Simulation summary

Q: What does LDA give for Sr3MgIn in Cmcm?
A: The magnetic moment is 0.00 μB/formula unit.

Task: estimate the r2SCAN result for Ra3RuO7 in P4/mbm (remark: the magnetic order is undecided).
Answer: magnetic moment 0.00 μB/formula unit

Task: estimate the r2SCAN result for Fe3Al3O6(BO3)2 in P21/m.
Answer: magnetic moment 0.00 μB/formula unit

Task: estimate the r2SCAN+rVV10 result for Cu3VSe4 in P-43m.
Answer: magnetic moment 0.00 μB/formula unit

Task: estimate the r2SCAN result for FeNiAs in P4/nmm.
Answer: magnetic moment 2.68 μB/formula unit

Task: estimate the r2SCAN result for Zr4Sb3 in I-43d.
Answer: magnetic moment 0.00 μB/formula unit

Q: What does r2SCAN+U give for Pr4Mn3GeO12 in P-1 (remark: 4f moments left out)?
A: The magnetic moment is 13.0 μB/formula unit.

Q: What does r2SCAN give for Rb3CuC4 in I4/mmm?
A: The magnetic moment is 0.00 μB/formula unit.

Task: estimate the r2SCAN result for HfPt5Sb2 in I4/mmm.
Answer: magnetic moment 0.00 μB/formula unit

Task: estimate the r2SCAN result for Cu2ZrCl6 in P-3.
Answer: magnetic moment 0.00 μB/formula unit

Q: What does r2SCAN give for Ta4Ni4GeSi3 in Pm?
A: The magnetic moment is 0.00 μB/formula unit.

Task: estimate the r2SCAN+U result for SrNi2(PO4)2 in R-3.
Answer: magnetic moment 0.00 μB/formula unit

Q: What does r2SCAN+rVV10 give for CsBaCa2SnSb in P4/nmm?
A: The magnetic moment is 0.00 μB/formula unit.

Task: estimate the r2SCAN+rVV10 result for Sb8Se3S9 in P-1.
Answer: magnetic moment 0.00 μB/formula unit

Task: estimate the LDA result for Fe2Co4InAl in R-3m (remark: another spin order may be lower).
Answer: magnetic moment 10.15 μB/formula unit

Task: estimate the r2SCAN+rVV10 result for SnMoN in Pnma.
Answer: magnetic moment 0.00 μB/formula unit

Q: What does r2SCAN give for V2NiPt5 in Pbam?
A: The magnetic moment is 2.29 μB/formula unit.

Q: What does MS1 give for Hf2CoN2 in Fmmm (remark: doubtful: the run may have ended in a false, metastable or unconverged electronic or spin state)?
A: The magnetic moment is 0.00 μB/formula unit.

Task: estimate the r2SCAN result for RbScSnO4 in Pm.
Answer: magnetic moment 0.00 μB/formula unit

Task: estimate the r2SCAN result for Fe4CoGa in P3m1.
Answer: magnetic moment 12.7 μB/formula unit

Task: estimate the HSE06 result for TeO3 in Cmcm.
Answer: magnetic moment 0.00 μB/formula unit

Q: What does PBEsol+U give for EuVNiAs2 in I-4m2 (remark: another spin order may be lower)?
A: The magnetic moment is 8.02 μB/formula unit.

Q: What does r2SCAN+rVV10 give for CaBeSi in P63/mmc?
A: The magnetic moment is 0.00 μB/formula unit.

Q: What does r2SCAN+U give for Zn2VO4 in Imma?
A: The magnetic moment is 0.00 μB/formula unit.

Task: estimate the PBEsol result for Mn2IrCo2PdAl2 in P4mm (remark: another spin order may be lower).
Answer: magnetic moment 9.22 μB/formula unit

Q: What does r2SCAN give for K2VBr6 in C2/m?
A: The magnetic moment is 1.00 μB/formula unit.

Task: estimate the r2SCAN result for CaTi2O4-type MgCr2O4 (remark: in its own antiferromagnetic order).
Answer: magnetic moment 0.00 μB/formula unit

Q: What does r2SCAN give for Li5MgN4 in P4/m?
A: The magnetic moment is 0.00 μB/formula unit.

Q: What does r2SCAN give for Sc6Co2Sn in Immm (remark: the magnetic order is undecided)?
A: The magnetic moment is 0.07 μB/formula unit.

Q: What does PBEsol give for Y2Fe3RuGe4 in C222 (remark: another spin order may be lower)?
A: The magnetic moment is 1.54 μB/formula unit.

Q: What does r2SCAN give for Ca2Sc2Sb2O in I4/mmm?
A: The magnetic moment is 0.00 μB/formula unit.

Task: estimate the HSEsol result for TiSn24Ge7O40 in P1.
Answer: magnetic moment 0.00 μB/formula unit